First-principles data

Q: What does r²SCAN+rVV10 give for CsPbScO4 (P21/m)?
A: The unit cell volume (Z = 2) is 258.7 Å³.

Q: What does DFT (r2SCAN) give for Ag2Zn5Ga5 (C2/m)?
A: The unit cell volume is 399.4 Å³ and the number of formula units Z is 2.

Task: estimate the DFT (PBEsol) result for InAlPAs (No. 25).
Answer: unit cell volume 288.2 Å³, number of formula units Z 3 and volume per atom 24.02 Å³

Task: estimate the MACE-MPA-0 (machine-learned potential) result for WTiO₄ (No. 65) (remark: doubtful: it relaxed to a cell whose proportions differ from the given one's by over 8%).
Answer: unit cell volume 138.8 Å³, number of atoms in the cell 12 and volume per atom 11.56 Å³

Q: What does hybrid DFT (HSE06) give for RaAs₂O₆ (No. 162)?
A: The unit cell volume is 125.3 Å³ and the number of atoms in the cell is 9.

Q: What does DFT (LDA) give for CdZn₂STe₂ (No. 21)?
A: The unit cell volume is 283.1 Å³, the number of atoms in the cell is 12 and the volume per atom is 23.59 Å³.

Task: estimate the DFT (PBEsol) result for m-LiMnO₂ (remark: not the ground state).
Answer: unit cell volume 73.26 Å³ and number of formula units Z 2

Task: estimate the DFT (r2SCAN) result for Tc₆N (No. 162).
Answer: unit cell volume (Z = 1) 91.42 Å³ and volume per atom 13.06 Å³

Q: What does DFT (r2SCAN) give for LiPtAl₂ (No. 225)?
A: The unit cell volume (16 atoms) is 221.1 Å³.

Q: What does MACE-MPA-0 (machine-learned potential) give for YRu2P2 (I4/mmm)?
A: The unit cell volume (Z = 2) is 159.2 Å³.

Q: What does DFT (r2SCAN) give for Nb2Mn3Ge (R-3m)?
A: The unit cell volume (hexagonal axes, 18 atoms) is 255.0 Å³ and the volume per atom is 14.17 Å³.

Q: What does DFT (PBEsol) give for ordered Cs₀.₅Li₀.₅Cl (No. 15)?
A: The unit cell volume (32 atoms) is 928.0 Å³.

Q: What does DFT (r2SCAN) give for Ca₂InN (No. 63)?
A: The unit cell volume (16 atoms) is 351.7 Å³.

Task: estimate the r²SCAN+rVV10 result for Cs4TeS5 (Pmn21).
Answer: unit cell volume 688.6 Å³ and number of atoms in the cell 20

Q: What does DFT (r2SCAN) give for chalcopyrite CuAlSe₂?
A: The unit cell volume (16 atoms) is 345.5 Å³ and the volume per atom is 21.60 Å³.

Task: estimate the SevenNet-l3i5 (machine-learned potential) result for Mg₃WAu₁₂ (No. 123).
Answer: unit cell volume 287.0 Å³ and number of formula units Z 1